First-principles data

## CoHf2N (Cmcm)
HSEsol results
volume of the unit cell (16 atoms): 214.5 Å³

## BeBa4Li4B29 (P4mm)
r²SCAN results
volume of the unit cell: 397.5 Å³
number of formula units Z: 1

## MnMoO4 (Cmcm)
GGA-PBE results
volume of the unit cell: 343.7 Å³
number of atoms in the cell: 24
volume per atom: 14.32 Å³

## HfTiCN (Cm)
PET-MAD-S 1.6 (machine-learned potential) results
volume of the unit cell (Z = 4): 176.3 Å³

## LuSrBaAsO6 (F-43m)
HSE results
volume of the unit cell (40 atoms): 523.0 Å³

## B2 ZnTi (Pm-3m)
r²SCAN results
volume of the unit cell: 30.47 Å³
number of formula units Z: 1
volume per atom: 15.24 Å³

## PbSnO2Te (I4mm)
GGA-PBEsol results
volume of the unit cell: 192.5 Å³
number of formula units Z: 2

## SnGe4S5 (Immm)
GGA-PBEsol results
volume of the unit cell: 398.5 Å³
number of formula units Z: 2

## ReWSe3Te (P3m1)
PBE+D3(BJ) results
volume of the unit cell (Z = 1): 126.1 Å³

## Ag7PtPd (P-6)
r²SCAN results
volume of the unit cell (9 atoms): 152.4 Å³

## ZnCr3N (Pm-3m)
r²SCAN results
remark: doubtful: a missing or small moment may come from starting with too little spin, or none
volume of the unit cell (5 atoms): 54.26 Å³
volume per atom: 10.85 Å³

## CsSrHTe (P-6m2)
r²SCAN results
volume of the unit cell: 139.2 Å³
number of atoms in the cell: 4

## Al2Cu3Co (C2/m)
GGA-PBEsol results
volume of the unit cell: 148.9 Å³
number of formula units Z: 2

## Sn2Pd (Pnnm)
MACE-MPA-0 (machine-learned potential) results
volume of the unit cell (Z = 2): 138.8 Å³
volume per atom: 23.14 Å³

## Sn5RuU (P4/mmm)
MACE-MPA-0 (machine-learned potential) results
volume of the unit cell (Z = 1): 163.5 Å³
volume per atom: 23.36 Å³

## TaScN2 (R3m)
SevenNet-0 (machine-learned potential) results
volume of the unit cell (hexagonal axes, Z = 3): 131.9 Å³